Computed values

| compound | symmetry | functional | remark | net moment [μB/formula unit] |
|---|---|---|---|---|
| TiFe2Zn | P4/mmm | DFT (r2SCAN) | - | 2.81 |
| Li3Fe3PdO8 | R-3m | AM05+U | another spin order may be lower | 15.0 |